Calculated properties

[r2SCAN+SOC] BaMgPd2Zn2 [P-3m1]: unit cell volume (6 atoms) = 128.9 Å³
[r2SCAN+SOC] GaMgScZn [Pmmm]: unit cell volume = 72.05 Å³, number of formula units Z = 1
[r2SCAN] Ni6TiV [P-6m2]: unit cell volume = 89.12 Å³, number of atoms in the cell = 8, volume per atom = 11.14 Å³
[r2SCAN+D3(BJ)] S5Sc8SeTe6 [Pm]: unit cell volume = 498.1 Å³, number of formula units Z = 1